First-principles data

Formula  Space group  System  Functional  Remark  Result
Al2In4N5P  P3m1, no. 156  -  r²SCAN+D3(BJ)-ATM  -  calculated E_LUMO − E_HOMO 0.000 eV
FeBiSrO4  P2_1/m, no. 11  -  r²SCAN+U  has imaginary modes  most imaginary phonon frequency -63 cm^-1; maximum phonon wavenumber 729 cm^-1; ω_LO,max at Γ 729 cm^-1
WHf2N  Immm, no. 71  -  SevenNet-l3i5 (machine-learned potential)  -  min. optical phonon freq. at Γ (imag. as negative) 93.46 cm^-1
Cu2IrMn  I4/mmm, no. 139  -  SevenNet-0 (machine-learned potential)  -  elastic stiffness constant C44 62.91 GPa; ν (Hill average) 0.353
GaB2N2P  I-4m2, no. 119  under 3 GPa  r2SCAN meta-GGA  -  atomic volume 9.5 Å³ per atom
MgO4  P2/m, no. 10  -  r²SCAN+D3(BJ)  without LO-TO splitting  highest-frequency Γ mode without LO–TO splitting 1563 cm^-1
W5Ta  Cmmm, no. 65  under 6 GPa  r2SCAN meta-GGA  -  largest W–ligand distance in the first coordination shell 2.753 Å; relative change in volume ΔV/V_0 -1.912 %
Ti2Si  P4/nmm, no. 129  -  r2SCAN meta-GGA  -  mean density of states in a window of roughly ±0.4 eV centred on E_F 0.842 states/eV per atom; VRH shear modulus G 50.15 GPa; Hill-averaged Young's modulus 134.1 GPa; elastic stiffness constant C11 154.7 GPa; elastic stiffness constant C12 135.0 GPa; elastic stiffness constant C13 91.46 GPa
dicopper trioxide  Fdd2, no. 43  -  HSE06 hybrid DFT  -  calculated direct band gap 1.55 eV
Ti2CoS4  C2/m, no. 12  (100) face, slab thickness = 5.5 Å  HSE06 hybrid DFT  -  calculated band gap 0.00 eV
Zn3LiRbO4  Cm, no. 8  carriers: holes  HSE06 with spin-orbit coupling where it matters, averaged at 300 K, over all directions  -  direction-averaged hole mass from HSE06 2.01 m₀
Mg3K2S4  P2/c, no. 13  -  r2SCAN meta-GGA  -  calculated band gap 3.77 eV